Calculated properties

With r²SCAN, we obtain for GaPO3S [P1, No. 1] (at 300 K) an isochoric heat capacity of 1.71 MJ/(m³ K).